Calculated properties

Hf₅Ru₆Ta (space group Immm) by DFT (r2SCAN) → interband contribution to ε2 at 0.5 eV 44, interband contribution to ε2 at 0.75 eV 35, interband contribution to ε2 at 1 eV 26, interband contribution to ε2 at 1.25 eV 21, interband contribution to ε2 at 1.5 eV 19, interband contribution to ε2 at 2 eV 22
Al₃MgNi (space group P2₁/m) by DFT (r2SCAN) → interband contribution to ε2 at 0.5 eV 60, interband contribution to ε2 at 0.75 eV 55, interband contribution to ε2 at 1 eV 41, interband contribution to ε2 at 1.25 eV 38, interband contribution to ε2 at 1.5 eV 31, interband contribution to ε2 at 2 eV 26
Ga₂Rh₅Y₃ (space group P4/mbm) by DFT (r2SCAN) → interband contribution to ε2 at 3 eV 9.1, interband contribution to ε2 at 5 eV 9.6
AsHPaRu (space group P4/nmm) by DFT (r2SCAN) → interband contribution to ε2 at 0.5 eV 26, interband contribution to ε2 at 0.75 eV 24, interband contribution to ε2 at 1 eV 24, interband contribution to ε2 at 1.25 eV 22, interband contribution to ε2 at 1.5 eV 23, interband contribution to ε2 at 2 eV 18